[r2SCAN, with independent particles] CaNb4O8 (space group Cm): k (film, λ = 365 nm) = 1.08, n_film(365 nm) = 2.31
[r2SCAN, with independent particles] rhombohedral intermetallic Fe4Zn (space group R-3m, rhombohedral): k (film, λ = 365 nm) = 2.90, n_film(365 nm) = 2.49